Computed values

derived from HSE06, and from the study of a defect (r2SCAN, against HSE06's band edges, with one trapped carrier's self-interaction removed) predicts that a Ca_{Y} center in α-O₅TiY₂ has a distance of the dopant's acceptor level from the nearer band edge of 1.09 eV.